{"compound": "SnAl₂ZnP₄", "space_group": "I4̄2m", "system": "temperature: 300, grain: 20, mass of: Al, mass: 69.7", "method": "Boltzmann equation in r2SCAN, with Al's mass set to 69.7", "κl,avg (300 K, BTE, r2SCAN, mass of one element modified) [W/m·K]": 47.49, "lattice thermal conductivity along the most conductive direction at 300 K (BTE, r2SCAN, atomic mass of one element changed) [W/m·K]": 48.79, "smallest principal component of the lattice thermal conductivity tensor at 300 K from the Boltzmann transport equation with r²SCAN and a modified mass for one element [W/m·K]": 44.87, "r2SCAN-BTE phonon thermal conductivity anisotropy factor (highest/lowest direction) at 300 K after changing the atomic mass of one element": 1.09, "direction-averaged κL at 300 K without isotope scattering (r2SCAN phonon BTE, modified atomic mass for one element) [W/m·K]": 52.90, "average frequency-normalised phonon broadening at 300 K from Boltzmann transport in r2SCAN with a modified mass for one element [%]": 0.52}
{"compound": "OI-HfO₂", "system": "temperature: 300, mass of: Hf, mass: 91.2", "method": "Boltzmann equation in r2SCAN, with Hf's mass set to 91.2", "κl,avg (300 K, BTE, r2SCAN, mass of one element modified) [W/m·K]": 13.84, "lattice thermal conductivity along the most conductive direction at 300 K (BTE, r2SCAN, atomic mass of one element changed) [W/m·K]": 14.92, "smallest principal component of the lattice thermal conductivity tensor at 300 K from the Boltzmann transport equation with r²SCAN and a modified mass for one element [W/m·K]": 12.29, "r2SCAN-BTE phonon thermal conductivity anisotropy factor (highest/lowest direction) at 300 K after changing the atomic mass of one element": 1.21, "direction-averaged κL at 300 K without isotope scattering (r2SCAN phonon BTE, modified atomic mass for one element) [W/m·K]": 13.91, "average frequency-normalised phonon broadening at 300 K from Boltzmann transport in r2SCAN with a modified mass for one element [%]": 1.44}
{"compound": "AlHg₂CuTe₄", "space_group": "I4̄", "system": "temperature: 300, mass of: Hg, mass: 65.4", "method": "Boltzmann equation in r2SCAN+rVV10, with Hg's mass set to 65.4", "κl,avg (300 K, BTE, r2SCAN, mass of one element modified) [W/m·K]": 2.10, "lattice thermal conductivity along the most conductive direction at 300 K (BTE, r2SCAN, atomic mass of one element changed) [W/m·K]": 2.11, "smallest principal component of the lattice thermal conductivity tensor at 300 K from the Boltzmann transport equation with r²SCAN and a modified mass for one element [W/m·K]": 2.06, "r2SCAN-BTE phonon thermal conductivity anisotropy factor (highest/lowest direction) at 300 K after changing the atomic mass of one element": 1.03, "direction-averaged κL at 300 K without isotope scattering (r2SCAN phonon BTE, modified atomic mass for one element) [W/m·K]": 2.11, "average frequency-normalised phonon broadening at 300 K from Boltzmann transport in r2SCAN with a modified mass for one element [%]": 2.81}
{"compound": "orthorhombic GeS", "system": "temperature: 300, mass of: S, mass: 79.0", "method": "Boltzmann equation in r2SCAN+rVV10, with S's mass set to 79", "κl,avg (300 K, BTE, r2SCAN, mass of one element modified) [W/m·K]": 5.40, "lattice thermal conductivity along the most conductive direction at 300 K (BTE, r2SCAN, atomic mass of one element changed) [W/m·K]": 10.51, "smallest principal component of the lattice thermal conductivity tensor at 300 K from the Boltzmann transport equation with r²SCAN and a modified mass for one element [W/m·K]": 1.60, "r2SCAN-BTE phonon thermal conductivity anisotropy factor (highest/lowest direction) at 300 K after changing the atomic mass of one element": 6.58, "direction-averaged κL at 300 K without isotope scattering (r2SCAN phonon BTE, modified atomic mass for one element) [W/m·K]": 5.55, "average frequency-normalised phonon broadening at 300 K from Boltzmann transport in r2SCAN with a modified mass for one element [%]": 1.10}
{"compound": "VMg₂N₃", "space_group": "Cmc2₁", "system": "temperature: 300, mass of: Mg, mass: 112.5", "method": "Boltzmann equation in r2SCAN, with Mg's mass set to 112.5", "κl,avg (300 K, BTE, r2SCAN, mass of one element modified) [W/m·K]": 18.53, "lattice thermal conductivity along the most conductive direction at 300 K (BTE, r2SCAN, atomic mass of one element changed) [W/m·K]": 19.47, "smallest principal component of the lattice thermal conductivity tensor at 300 K from the Boltzmann transport equation with r²SCAN and a modified mass for one element [W/m·K]": 17.04, "r2SCAN-BTE phonon thermal conductivity anisotropy factor (highest/lowest direction) at 300 K after changing the atomic mass of one element": 1.14, "direction-averaged κL at 300 K without isotope scattering (r2SCAN phonon BTE, modified atomic mass for one element) [W/m·K]": 19.98, "average frequency-normalised phonon broadening at 300 K from Boltzmann transport in r2SCAN with a modified mass for one element [%]": 1.24}
{"compound": "CaB₄", "space_group": "Pnma", "system": "temperature: 300, mass of: Ca, mass: 24.3", "method": "Boltzmann equation in r2SCAN, with Ca's mass set to 24.3", "remark": "without scattering by electrons", "κl,avg (300 K, BTE, r2SCAN, mass of one element modified) [W/m·K]": 31.70, "lattice thermal conductivity along the most conductive direction at 300 K (BTE, r2SCAN, atomic mass of one element changed) [W/m·K]": 37.06, "smallest principal component of the lattice thermal conductivity tensor at 300 K from the Boltzmann transport equation with r²SCAN and a modified mass for one element [W/m·K]": 26.58, "r2SCAN-BTE phonon thermal conductivity anisotropy factor (highest/lowest direction) at 300 K after changing the atomic mass of one element": 1.39, "direction-averaged κL at 300 K without isotope scattering (r2SCAN phonon BTE, modified atomic mass for one element) [W/m·K]": 34.22, "r2SCAN phonon thermal conductivity in the a direction at 300 K from Boltzmann transport theory with one element's mass artificially altered [W/m·K]": 26.58}